Calculated properties

| Compound | Space group | System | Method | Remark | Result |
|---|---|---|---|---|---|
| Ag₅Co₃F₁₂ | P6̄2m | - | HSE06 hybrid DFT | - | calculated bandgap Eg for a single spin orientation 3.30 eV |
| Ba₅SnCl₅ | C2/m | - | r2SCAN+rVV10 | - | worst-axis resistivity scaling figure of merit ρ0 × λ 80.9 ×10⁻¹⁶ Ω m² |
| GeSb₄S₇ | P2₁/m | point defect V_S, 2e Wyckoff site, (x, y, z) = (0.54, 0.25, 0.32) | DD-RSH-CAM | further charges may be stable | E(2-/2+) - E_VBM 1.08 eV; E_CBM - E(2-/2+) 0.52 eV |
| Co₃(PO₄)₂·H₂O | P2₁/c | - | r2SCAN+U | - | Curie-Weiss temperature θCW -39 K |